Calculations on CoGa<sub>2</sub>Pt [#123] with DFT (r2SCAN) yield a field gradient's asymmetry (Co) of 0.00, a field gradient Vzz (Ga) of 0.40 ×10²¹ V/m² and a field gradient's asymmetry (Ga) of 0.00.

With r2SCAN+rVV10, we obtain for InGa3Sb4 [P-43m] a field gradient's asymmetry (Sb) of 0.00, a quadrupole coupling size (Sb) of 55.4 MHz and a highest NQR line (Sb) of 16.6 MHz.

Calculations on GaHfIrRh [#119] with DFT (r2SCAN) yield a field gradient's asymmetry (Hf) of 0.00, a field gradient Vzz (Rh) of 2.89 ×10²¹ V/m² and a field gradient's asymmetry (Rh) of 0.00.

With DFT (r2SCAN), we obtain for LaPt<sub>3</sub>Si [#99] a field gradient's asymmetry (La) of 0.00, a field gradient Vzz (Si) of -1.58 ×10²¹ V/m² and a field gradient's asymmetry (Si) of 0.00.

Calculations on Ba2Pt6SnB [R-3m] with DFT (r2SCAN) yield a field gradient's asymmetry (B) of 0.00.

With DFT (r2SCAN), we obtain for AuHf<sub>2</sub> [#139] a field gradient's asymmetry (Hf) of 0.00.

Calculations on CsCu<sub>3</sub>F<sub>12</sub>Na<sub>4</sub> [#204] with DFT (r2SCAN) yield a field gradient's asymmetry (Cu) of 0.02, a quadrupole coupling size (Cu) of 81.3 MHz, a highest NQR line (Cu) of 40.6 MHz, a field gradient Vzz (F) of 12.7 ×10²¹ V/m² and a field gradient's asymmetry (F) of 0.22.

With DFT (r2SCAN), we obtain for Ni<sub>4</sub>Sb<sub>12</sub>Sr [#204] a field gradient's asymmetry (Sb) of 0.57, a quadrupole coupling size (Sb) of 113 MHz and a highest NQR line (Sb) of 32.0 MHz.

Calculations on B<sub>12</sub>EuNa [#225] with DFT (r2SCAN) yield a field gradient's asymmetry (B) of 0.17, a quadrupole coupling size (B) of 1.42 MHz and a highest NQR line (B) of 0.711 MHz.

Calculations on BIr<sub>4</sub>Sc [#191] with DFT (r2SCAN) yield a field gradient's asymmetry (B) of 0.00.